Simulation summary

According to r2SCANh, rock salt NaH has a calculated electronic band gap of 5.02 eV. According to PBEsol, the (100) surface of NaLi2AgI4 in I-42m (6.6 Å film) has a calculated electronic band gap of 2.61 eV.